Computed values

At the DFT (r2SCAN) level, Nb2Pd3 in I4/mmm shows an energy above the convex hull of 76 meV atom⁻¹, an energy of cohesion of 5.35 eV per atom, an electronic DOS g(E_F) of 0.62 per eV per atom, a bare Sommerfeld coefficient of 7.30 mJ/(mol K²) and a ρ of 10.56 g/cm³. According to DFT (r2SCAN), EuAsO3 in P21/m has an energy above the convex hull of 53 meV atom⁻¹, an energy of cohesion of 5.01 eV per atom, an electronic DOS g(E_F) of 0.86 per eV per atom, a bare Sommerfeld coefficient of 10.10 mJ/(mol K²) and a ρ of 6.72 g/cm³. According to DFT (r2SCAN), CePtAl in Pnma has an energy above the convex hull of 0.0 meV atom⁻¹, an energy of cohesion of 5.53 eV per atom, an electronic DOS g(E_F) of 0.93 per eV per atom, a bare Sommerfeld coefficient of 6.60 mJ/(mol K²), a ρ of 9.57 g/cm³ and an energy of formation including the spin-orbit interaction of -1.105 eV per atom. According to DFT (r2SCAN), tetragonal Mg₂PdGa₈ in No. 123 has an energy above the convex hull of 78 meV atom⁻¹, an energy of cohesion of 2.89 eV per atom, an electronic DOS g(E_F) of 0.33 per eV per atom, a bare Sommerfeld coefficient of 8.7 mJ/(mol K²) and a ρ of 6.11 g/cm³. At the r2SCAN+rVV10 level, trigonal PtTeS in No. 156 shows an energy above the convex hull of 54 meV atom⁻¹, an energy of cohesion of 4.28 eV per atom, an electronic DOS g(E_F) of 0.22 per eV per atom, a bare Sommerfeld coefficient of 1.59 mJ/(mol K²), a ρ of 9.37 g/cm³ and an energy of formation including the spin-orbit interaction of -0.366 eV per atom. At the DFT (r2SCAN) level, monoclinic Pd₇Sn₃ in No. 12 shows an energy above the convex hull of 33 meV atom⁻¹, an energy of cohesion of 4.33 eV per atom, an electronic DOS g(E_F) of 0.45 per eV per atom, a bare Sommerfeld coefficient of 10.5 mJ/(mol K²), a ρ of 11.07 g/cm³ and an energy of formation including the spin-orbit interaction of -0.477 eV per atom. At the DFT (r2SCAN) level, hexagonal Ca₆GaSn₂ in No. 189 shows an energy above the convex hull of 41 meV atom⁻¹, an energy of cohesion of 3.03 eV per atom, an electronic DOS g(E_F) of 0.29 per eV per atom, a bare Sommerfeld coefficient of 6.21 mJ/(mol K²), a ρ of 3.22 g/cm³ and an energy of formation including the spin-orbit interaction of -0.606 eV per atom. According to DFT (r2SCAN), HfTaPd6 in P63/mmc has an energy above the convex hull of 29 meV atom⁻¹, an energy of cohesion of 5.52 eV per atom, an electronic DOS g(E_F) of 0.30 per eV per atom, a bare Sommerfeld coefficient of 5.76 mJ/(mol K²), a ρ of 13.37 g/cm³ and an energy of formation including the spin-orbit interaction of -0.653 eV per atom.